Calculated properties

According to r2SCAN meta-GGA, the (11-22) surface of Hf5Si3 (space group P63/mcm) has a surface energy of 2.0 J/m2.